Computed values

r2SCAN gives HfMg2Sc2 (I4/mmm, No. 139) a unit cell volume (10 atoms) of 231.6 Å³.
r2SCAN gives Ga3Ti4Y4Ge (I4mm, No. 107) (remark: doubtful) a unit cell volume (Z = 2) of 519.2 Å³ and a volume per atom of 21.63 Å³.
SevenNet-l3i5 (machine-learned potential) gives Ti2O3 (Immm) a unit cell volume of 108.0 Å³, a number of formula units Z of 2 and a volume per atom of 10.80 Å³.
r2SCAN gives SiC (P42/mnm) a unit cell volume (8 atoms) of 85.92 Å³ and a volume per atom of 10.74 Å³.
MACE-MPA-0 (machine-learned potential) predicts that NbTiO4 (I-4m2, No. 119) has a unit cell volume (12 atoms) of 150.1 Å³.
r2SCAN+rVV10 gives ZnSr2O2I2 (C2/m, No. 12) a unit cell volume (Z = 2) of 340.3 Å³ and a volume per atom of 24.31 Å³.
WC predicts that K4IClBr2 (I-4) has a unit cell volume of 793.8 Å³ and a number of formula units Z of 2.
r2SCAN+rVV10 gives pyrochlore Sc2Ge2O7 a unit cell volume (88 atoms) of 883.5 Å³.
r2SCAN gives omega-Hf a unit cell volume of 66.18 Å³ and a number of atoms in the cell of 3.
r2SCAN gives Ir3MnZr4 (I4/mmm, No. 139) a unit cell volume (16 atoms) of 289.1 Å³ and a volume per atom of 18.07 Å³.
r2SCAN+rVV10 gives Bi2Ca2Sr2Se (I4/mmm, No. 139) a unit cell volume of 494.8 Å³ and a number of atoms in the cell of 14.
PBEsol predicts that K4Si23 (Pm-3n) has a unit cell volume (Z = 2) of 1081 Å³.
PBE gives AlIn3Sb4 (P-43m) a unit cell volume of 278.5 Å³ and a number of formula units Z of 1.
MACE-MPA-0 (machine-learned potential) gives AlCoRhHf (P4mm, No. 99) a unit cell volume (4 atoms) of 58.35 Å³ and a volume per atom of 14.59 Å³.
r2SCAN predicts that CuPdTi6 (Pm-3, No. 200) has a unit cell volume of 126.1 Å³ and a number of formula units Z of 1.
r2SCAN predicts that Al2ZrHf3 (P-3m1, No. 164) has a unit cell volume (6 atoms) of 119.6 Å³.